{"formula": "Ba2YTaO6", "sg": "No. 12", "xc": "r²SCAN", "nearest neighbours (Ta–O) [Å]": 2.00, "nearest neighbours (Y–O) [Å]": 2.24, "nearest neighbours (Ba–O) [Å]": 2.79}